DFT results

When tetragonal CeRh4B4 (space group P42/nmc) is calculated with PBEsol, quasi-harmonic to first order, the average linear thermal expansion coefficient from 300 to 1000 K calculated with PBEsol is 8.9 ×10⁻⁶ K⁻¹, the direction-averaged linear CTE at 300 K from PBEsol is 7.6 ×10⁻⁶ K⁻¹, the PBEsol Grüneisen parameter γ at 300 K is 1.85 and the PBEsol temperature derivative of pressure at constant volume at 300 K is 5.55 MPa/K.

When Mo3P (space group I-42m) is calculated with PBEsol, quasi-harmonic to first order, the average linear thermal expansion coefficient from 300 to 1000 K calculated with PBEsol is 6.9 ×10⁻⁶ K⁻¹, the direction-averaged linear CTE at 300 K from PBEsol is 6.3 ×10⁻⁶ K⁻¹, the PBEsol Grüneisen parameter γ at 300 K is 1.93 and the PBEsol temperature derivative of pressure at constant volume at 300 K is 5.14 MPa/K.